First-principles data

| Compound | Symmetry | Method | Absorption of a small sphere in water (400 to 700 nm) [μm²/μm³] | Absorption of a small sphere in water (700 to 1350 nm) [μm²/μm³] |
|---|---|---|---|---|
| Ga4Ir5Ta | P4/mmm | r²SCAN | 14 | 6.0 |
| IrNi3Sc4 | Pmmm | r²SCAN | 20 | 7.7 |
| Pt2Ba4Br | R-3m | r2SCAN+rVV10 | 20 | 13 |
| AgPd2W | P4/mmm | r²SCAN | 13 | 4.5 |
| Ba2Zn3Al | Fmmm | r²SCAN | 32 | 6.1 |
| CuPdCaSr | Amm2 | r²SCAN | 30 | 7.8 |
| Ga2Rh4La3 | C2/m | r²SCAN | 14 | 5.5 |
| YPt3Si | P4mm | r²SCAN | 17 | 4.1 |
| CoMnCr2 | Pmmm | r²SCAN | 8.1 | 3.7 |
| Au5Rb | P6/mmm | r²SCAN | 22 | 11 |
| Sc3Ni2RhSn3 | P-62m | r²SCAN | 12 | 3.7 |
| LaNiRhIn2 | P4/nmm | r²SCAN | 21 | 6.0 |